hybrid DFT (HSE06) predicts that Li migration by the interstitial mechanism in ZnO [P63mc] (wurtzite, charge +1) has a migration barrier height along [0 0 1] of 0.65 eV.